DFT results

1. Z phase (NbCrN), (1 1 0) slab, 4.2 Å film: PBEsol+DMFT Sommerfeld parameter γ 5.688 mJ/(mol K²)